HfTaCd (P4/nmm, No. 129), keeping the HfTaAg lattice
functional: r²SCAN
c-axis resistivity–mean free path product: 26.46 10⁻¹⁶ Ω m²